Simulation summary

formula	space group	system	method	result
MgSrGe	P4/nmm, no. 129	600 K	r2SCAN	third-order force as a percentage of the second-order force for classical thermal displacements 24; percentage contribution of four-phonon processes to the scattering of heat-carrying phonons 16; tunnelling contribution as a percentage of thermal conductivity 5
iron fluorosulfate	C2/c, no. 15	300 K	r²SCAN+U	third-order force as a percentage of the second-order force for classical thermal displacements 14
TiCrLaCaO$_6$	Pc, no. 7	300 K	r²SCAN+U	third-order force as a percentage of the second-order force for classical thermal displacements 13; percentage contribution of four-phonon processes to the scattering of heat-carrying phonons 6; tunnelling contribution as a percentage of thermal conductivity 13
HfCaLi$_2$F$_8$	I-4, no. 82	600 K	r2SCAN	third-order force as a percentage of the second-order force for classical thermal displacements 26; percentage contribution of four-phonon processes to the scattering of heat-carrying phonons 14; tunnelling contribution as a percentage of thermal conductivity 32
perovskite GaLuO$_3$	Pnma, no. 62	300 K	r2SCAN	third-order force as a percentage of the second-order force for classical thermal displacements 14; percentage contribution of four-phonon processes to the scattering of heat-carrying phonons 9; tunnelling contribution as a percentage of thermal conductivity 8
VNiO$_3$	P-1, no. 2	600 K	r²SCAN+U	third-order force as a percentage of the second-order force for classical thermal displacements 21; percentage contribution of four-phonon processes to the scattering of heat-carrying phonons 9; tunnelling contribution as a percentage of thermal conductivity 11
Ca$_2$Sr$_2$Sb$_2$O	I4/mmm, no. 139	600 K	r²SCAN+rVV10	third-order force as a percentage of the second-order force for classical thermal displacements 22; percentage contribution of four-phonon processes to the scattering of heat-carrying phonons 22; tunnelling contribution as a percentage of thermal conductivity 9
Dy$_{3}$CuSiS$_{7}$	P6$_{3}$	300 K	r2SCAN	third-order force as a percentage of the second-order force for classical thermal displacements 16; percentage contribution of four-phonon processes to the scattering of heat-carrying phonons 6; tunnelling contribution as a percentage of thermal conductivity 9
La$_2$OSe$_2$	P2$_1$/c, no. 14	300 K	r2SCAN	third-order force as a percentage of the second-order force for classical thermal displacements 16; percentage contribution of four-phonon processes to the scattering of heat-carrying phonons 5; tunnelling contribution as a percentage of thermal conductivity 10
AuNa$_3$O$_2$	P4$_2$/mnm, no. 136	300 K	r2SCAN	third-order force as a percentage of the second-order force for classical thermal displacements 25; percentage contribution of four-phonon processes to the scattering of heat-carrying phonons 11; tunnelling contribution as a percentage of thermal conductivity 11
Bi$_2$SrO$_6$	P6$_3$/mcm, no. 193	600 K	r2SCAN	third-order force as a percentage of the second-order force for classical thermal displacements 22; percentage contribution of four-phonon processes to the scattering of heat-carrying phonons 12; tunnelling contribution as a percentage of thermal conductivity 9
YInO3	P63cm	at 300 K	r2SCAN	third-order force as a percentage of the second-order force for classical thermal displacements 17; percentage contribution of four-phonon processes to the scattering of heat-carrying phonons 3; tunnelling contribution as a percentage of thermal conductivity 4
In$_3$Rh	P4$_2$/mnm, no. 136	300 K	r2SCAN	third-order force as a percentage of the second-order force for classical thermal displacements 19; percentage contribution of four-phonon processes to the scattering of heat-carrying phonons 18; tunnelling contribution as a percentage of thermal conductivity 23
FeScF6	R-3	at 300 K	r²SCAN+U	third-order force as a percentage of the second-order force for classical thermal displacements 20; percentage contribution of four-phonon processes to the scattering of heat-carrying phonons 15; tunnelling contribution as a percentage of thermal conductivity 12
ZrHfMg$_2$N$_4$	P2/m, no. 10	300 K	r2SCAN	third-order force as a percentage of the second-order force for classical thermal displacements 11; percentage contribution of four-phonon processes to the scattering of heat-carrying phonons 6; tunnelling contribution as a percentage of thermal conductivity 3
SrLi$_4$N$_2$	I4$_1$/amd, no. 141	600 K	r2SCAN	third-order force as a percentage of the second-order force for classical thermal displacements 25; percentage contribution of four-phonon processes to the scattering of heat-carrying phonons 13; tunnelling contribution as a percentage of thermal conductivity 18
gallium niobate	C2/m, no. 12	300 K	r2SCAN	third-order force as a percentage of the second-order force for classical thermal displacements 13; percentage contribution of four-phonon processes to the scattering of heat-carrying phonons 5; tunnelling contribution as a percentage of thermal conductivity 6
In$_2$NiGeO$_6$	R3, no. 146	600 K	r²SCAN+U	third-order force as a percentage of the second-order force for classical thermal displacements 20; percentage contribution of four-phonon processes to the scattering of heat-carrying phonons 7; tunnelling contribution as a percentage of thermal conductivity 10
MgSbF$_5$	P2$_1$/c, no. 14	300 K	r2SCAN	third-order force as a percentage of the second-order force for classical thermal displacements 19; percentage contribution of four-phonon processes to the scattering of heat-carrying phonons 15; tunnelling contribution as a percentage of thermal conductivity 36
Ba4Hf3O10	I4/mmm	at 300 K	r2SCAN	third-order force as a percentage of the second-order force for classical thermal displacements 15; percentage contribution of four-phonon processes to the scattering of heat-carrying phonons 14; tunnelling contribution as a percentage of thermal conductivity 11
ilmenite nickel titanate	R-3, no. 148	600 K	r²SCAN+U	third-order force as a percentage of the second-order force for classical thermal displacements 20; percentage contribution of four-phonon processes to the scattering of heat-carrying phonons 9; tunnelling contribution as a percentage of thermal conductivity 13
SnBa$_2$S$_3$F$_2$	Pnma, no. 62	600 K	r2SCAN	third-order force as a percentage of the second-order force for classical thermal displacements 29; percentage contribution of four-phonon processes to the scattering of heat-carrying phonons 10; tunnelling contribution as a percentage of thermal conductivity 16
SnCuLa$_3$S$_7$	P6$_3$, no. 173	300 K	r2SCAN	third-order force as a percentage of the second-order force for classical thermal displacements 19; percentage contribution of four-phonon processes to the scattering of heat-carrying phonons 8; tunnelling contribution as a percentage of thermal conductivity 9
manganese(II) metaphosphate	C2/c, no. 15	300 K	r²SCAN+U	third-order force as a percentage of the second-order force for classical thermal displacements 13
Cu2Al6O5(BO3)4	Cm	at 600 K	r2SCAN	third-order force as a percentage of the second-order force for classical thermal displacements 17; percentage contribution of four-phonon processes to the scattering of heat-carrying phonons 25; tunnelling contribution as a percentage of thermal conductivity 55
Ca2InRuO6	P21/c	at 600 K	r2SCAN	third-order force as a percentage of the second-order force for classical thermal displacements 22; percentage contribution of four-phonon processes to the scattering of heat-carrying phonons 15; tunnelling contribution as a percentage of thermal conductivity 28
AuK$_5$O$_2$Te	P4/mmm, no. 123	300 K	r²SCAN+rVV10	third-order force as a percentage of the second-order force for classical thermal displacements 26; percentage contribution of four-phonon processes to the scattering of heat-carrying phonons 16; tunnelling contribution as a percentage of thermal conductivity 7
Zr$_4$O$_5$N$_2$	I4cm, no. 108	300 K	r2SCAN	third-order force as a percentage of the second-order force for classical thermal displacements 11; percentage contribution of four-phonon processes to the scattering of heat-carrying phonons 4; tunnelling contribution as a percentage of thermal conductivity 16
lanthanum indate	P2$_1$/m, no. 11	300 K	r2SCAN	third-order force as a percentage of the second-order force for classical thermal displacements 17; percentage contribution of four-phonon processes to the scattering of heat-carrying phonons 5; tunnelling contribution as a percentage of thermal conductivity 5
γ-cobalt metavanadate	-	300 K	r²SCAN+U	third-order force as a percentage of the second-order force for classical thermal displacements 15; percentage contribution of four-phonon processes to the scattering of heat-carrying phonons 7; tunnelling contribution as a percentage of thermal conductivity 12
CuInGeS4	I-4	at 300 K	r2SCAN	third-order force as a percentage of the second-order force for classical thermal displacements 19; percentage contribution of four-phonon processes to the scattering of heat-carrying phonons 18; tunnelling contribution as a percentage of thermal conductivity 1
sodium oxalate	P2$_1$/c, no. 14	300 K	r2SCAN	third-order force as a percentage of the second-order force for classical thermal displacements 14